Computed values

K2PdC2 (space group P-3m1, #164)
functional: r2SCAN
unit cell volume: 118.8 Å³
number of atoms in the cell: 5
volume per atom: 23.77 Å³

NbRuCoAl (space group F-43m)
functional: PBEsol
unit cell volume (16 atoms): 218.6 Å³

SrCdF4 (space group P4/mmm, #123)
functional: PBE
unit-cell volume (6 atoms): 91.87 Å³
volume per atom: 15.31 Å³

SeAs2O6F2 (space group P-3, #147)
functional: BEEF-vdW
volume of the unit cell (Z = 1): 167.0 Å³

Cu3NbPdTe4 (space group P-43m, #215)
functional: r2SCAN
cell volume V (Z = 1): 222.6 Å³

KNb2Cl9 (space group P6_3/mmc, #194)
functional: r2SCAN+rVV10
volume of the unit cell (Z = 2): 716.2 Å³

InB2N3 (space group Cmc2_1, #36)
functional: PBEsol
unit cell volume (Z = 4): 198.6 Å³
volume per atom: 8.275 Å³

MoP (space group I4_1md, #109)
functional: r2SCAN
unit cell volume: 115.7 Å³
number of formula units Z: 4
volume per atom: 14.46 Å³

Cs2ThH2S4 (space group P-1)
functional: HSE06
cell volume V: 262.4 Å³
number of formula units Z: 1

ferrite (Fe)
functional: PBEsol
volume of the conventional unit cell (2 atoms): 21.96 Å³

SrCd2Ag3 (space group P6/mmm, #191)
functional: MACE-MPA-0 (machine-learned potential)
cell volume V: 143.1 Å³
number of formula units Z: 1

Ti2Si2N4SO (space group Cm, #8)
functional: SevenNet-0+D3(BJ) (machine-learned potential)
unit-cell volume: 258.8 Å³
number of atoms in the cell: 20

Sc3Ru2Ga (space group P4/mmm)
functional: PBEsol
unit cell volume: 100.3 Å³
number of atoms in the cell: 6

CrB-type HfAl (space group Cmcm, #63)
functional: r2SCAN+rVV10
conventional cell volume: 149.1 Å³
number of formula units Z: 4

AlNbO4 (space group I4_1/a, #88)
functional: PBE
cell volume V (24 atoms): 236.9 Å³
volume per atom: 9.871 Å³

MoPt (space group P4/mmm, #123)
functional: r2SCAN+SOC
cell volume: 30.26 Å³
number of atoms in the cell: 2
volume per atom: 15.13 Å³

La2Th2Pu (space group I4/mmm)
functional: r2SCAN+rVV10
volume of the conventional unit cell: 325.1 Å³
number of atoms in the cell: 10

YPd4Cu2Al (space group R-3m, #166)
functional: r2SCAN
unit cell volume (hexagonal axes): 369.2 Å³
number of formula units Z: 3
volume per atom: 15.39 Å³

CmCdO2 (space group P4/mmm, #123)
functional: HSE06
volume of the unit cell (4 atoms): 60.91 Å³

Co17VO24 (space group P-3m1, #164)
functional: r2SCAN+U
unit-cell volume: 400.7 Å³
number of formula units Z: 1
volume per atom: 9.540 Å³

BaAu2O4 (space group I41/a)
functional: B3LYP
unit-cell volume (28 atoms): 446.3 Å³

Cu4TiS4 (space group P-43m, #215)
functional: HSE06
unit-cell volume: 159.8 Å³
number of formula units Z: 1
volume per atom: 17.76 Å³

CaAlSiH (space group P3m1, #156)
functional: r2SCAN+rVV10
unit cell volume: 69.08 Å³
number of formula units Z: 1

MgTiCuZn (space group F-43m, #216)
functional: PBEsol
volume of the unit cell: 237.2 Å³
number of atoms in the cell: 16